Simulation summary

a learned potential, harmonic, at constant volume, without any electrons' part, on a structure that the potential relaxed and DFT didn't gives MnAlTaO5 (P-1) a harmonic heat capacity at 298 K by a learned potential of 145.6 J/(mol K).